Calculated properties

compound & space group & method & average of the 4 shortest interatomic distances from the Ga site [Å] \\
\hline
In2Ga3As4Sb & Cm & r2SCAN & 2.508 \\